Formula	Symmetry	Theory	Result
Ca3V12O29(BO3)	P1	HSE06	volume of the unit cell 655.7 Å³; number of atoms in the cell 48
Cu3ScAl2O6	C2/m	PET-MAD-S 1.6 (machine-learned potential)	volume of the unit cell 259.5 Å³; number of atoms in the cell 24
NbTiAlC	P-3m1	PBEsol	volume of the unit cell (Z = 2) 111.8 Å³; volume per atom 13.98 Å³
MgTl2C2	P-3m1	PBE	volume of the unit cell 87.57 Å³; number of formula units Z 1; volume per atom 17.51 Å³
Bi7As	R3m	PBEsol	volume of the unit cell (hexagonal axes, Z = 3) 799.5 Å³
LaMgIr	Pnma	r2SCAN	volume of the unit cell 268.8 Å³; number of formula units Z 4
Au2AgGa	I4/mmm	WC	volume of the unit cell (8 atoms) 134.1 Å³; volume per atom 16.77 Å³
RaCaI4	P2/c	r²SCAN+rVV10	volume of the unit cell 540.0 Å³; number of atoms in the cell 12; volume per atom 45.00 Å³
Cu16Cd7ZnSn8S32	I-42m	r²SCANh	volume of the unit cell 2689 Å³; number of formula units Z 2
BaSrPb2O6	P4mm	LDA	volume of the unit cell 154.7 Å³; number of formula units Z 1
AgReO4	I4_1/a	r2SCAN	volume of the unit cell (Z = 4) 332.6 Å³
Ba2PbP2	P-4m2	MACE-MPA-0 (machine-learned potential)	volume of the unit cell (Z = 1) 169.4 Å³; volume per atom 33.87 Å³
MgSc2S4 thiospinel	-	PET-OMat-S (machine-learned potential)	volume of the unit cell (56 atoms) 1226 Å³
V4Pt	R-3m	r2SCAN	volume of the unit cell (hexagonal axes, 15 atoms) 202.1 Å³
PaMnSi2	Cmcm	r2SCAN	volume of the unit cell 272.2 Å³; number of formula units Z 4
V3Co20B6	Fm-3m	r2SCAN	volume of the unit cell 1117 Å³; number of atoms in the cell 116